Simulation summary

AcGaSe2 (P21/m, #11)
functional: r2SCAN+rVV10
electron effective mass mn* (density of states): 0.77 m_e
effective DOS Nc (T = 300 K): 1.7e+19 cm^-3
energy of the next conduction band above the lowest one: 0.24 eV
hole effective mass mh*: 0.72 m_e
m*_DOS,h: 2.4 m_e
effective valence band density of states (300 K): 9.3e+19 cm^-3

RbBi3O4Br2 (Amm2, #38)
functional: DFT-r2SCAN
electron effective mass mn* (density of states): 1.2 m_e
effective DOS Nc (T = 300 K): 3.5e+19 cm^-3
energy of the next conduction band above the lowest one: 0.94 eV
hole effective mass mh*: 2.2 m_e
m*_DOS,h: 6.3 m_e
effective valence band density of states (300 K): 3.9e+20 cm^-3

Fr4Pd(PO4)2 (P-1, #2)
functional: DFT-r2SCAN
V/N: 22.4 Å³ per atom

ordered CaZn2Al0.5Ga1.5 (C222, #21)
functional: DFT-PBEsol
remark: doubtful: the k-mesh, or the interpolation on it, may be too coarse
a-axis length: 5.725 angstrom
cell parameter along the c axis: 5.759 angstrom